DFT results

Formula, Space group, Case, Functional, Remark, Result
La2PdPt4Sn3, P-4m2, -, r2SCAN, -, plasma frequency 4.21 eV; rms Fermi velocity 5.00 ×10⁵ m/s; resistivity times mean free path 14.9 ×10⁻¹⁶ Ω m²; lowest plasma frequency 2.55 eV; highest plasma frequency 4.83 eV; resistivity times mean free path along best axis 11.2 ×10⁻¹⁶ Ω m²
tetragonal Pt₂CuAl (001) surface, P4/mmm, half a layer of Pt termination above CuAl, r2SCAN, -, outer atoms move out from slab middle (Pt) -0.20 Å
orthorhombic RbAg(HF₂)₂, I222, -, r2SCAN, -, volume 14 Å³/atom
monoclinic BaTaNbO₆, Cm, "+1.5% strain along [001], no Poisson relaxation", PBEsol, -, lowest optical phonon at the zone centre (negative if imaginary) 82.03 cm⁻¹; mean electronic relative permittivity 4.056; long-wavelength refractive index (mean over directions) 2.014
monoclinic K₃Bi(PO₄)₂, P2₁/m, -, r2SCAN, -, formation energy -2.3 eV/atom
HfZr3V8, R3m, -, r2SCAN, elastically unstable, density 7.00 g/cm³
Re2Ru3Os3Ir4, Amm2, -, r2SCAN, -, bulk modulus 392 GPa
Ti2CrRu, P4/mmm, -, r2SCAN, -, reflectance (450 nm) 55 %; reflectance (550 nm) 54 %; reflectance (633 nm) 56 %; reflectance (650 nm) 56 %
Hf12In3Bi, P4/mmm, -, r2SCAN, -, mean Bader charge (Hf) 0.44 e; mean Bader charge (In) -1.29 e; mean Bader charge (Bi) -1.42 e
distorted 1T-niobium ditelluride, -, at a temperature of 300 K, r²SCAN+rVV10, -, frequency below which heat is carried (50%) 42 cm-1; frequency below which heat is carried (90%) 90 cm-1
cubic yttrium gallium garnet, Ia3̄d, "V_Ga⁰, under gallium-rich conditions, 24d position at fractional coordinates 0.38, 0, 0.25", r2SCAN, -, formation energy 8.9 eV
ScCoNiAl, F-43m, -, r2SCAN, -, volume 14 Å³/atom